{"compound": "orthorhombic ScNi4Ga", "space_group": "Cmmm, No. 65", "method": "SevenNet-0 (machine-learned potential)", "volume of the unit cell [Å³]": 161.1, "number of formula units Z": 2}
{"compound": "hexagonal Zr5CuSb3", "space_group": "P6_3/mcm, No. 193", "method": "r²SCAN", "conventional cell volume [Å³]": 374.2, "number of atoms in the cell": 18, "volume per atom [Å³]": 20.79}
{"compound": "tetragonal MnFeIr2Co2Pb2", "space_group": "P-4m2, No. 115", "method": "r²SCAN", "cell volume [Å³]": 124.2, "number of atoms in the cell": 8, "volume per atom [Å³]": 15.53}
{"compound": "rhombohedral KYS2", "space_group": "R-3m, No. 166", "method": "SCAN", "volume of the unit cell (hexagonal axes, Z = 3) [Å³]": 308.6, "volume per atom [Å³]": 25.71}